Simulation summary

Crystal; Symmetry; Method; VLT (10 nm film) [%]; Hyperbolic spectral bandwidth Δ(ħω) [eV]; Mean ε2 over 800–2500 nm (interband only, no Drude term)
BiGaSe; P3m1; r2SCAN+rVV10; 51; 1.36; 0.10
Ir4PtAl5; P4/mmm; r2SCAN meta-GGA; 41; 0.00; 34
Ba4Nb4O11; P4/mmm; r2SCAN meta-GGA; 81; 0.28; 16
Hf4KCN4; #166; r2SCAN meta-GGA; 63; 0.87; 2.0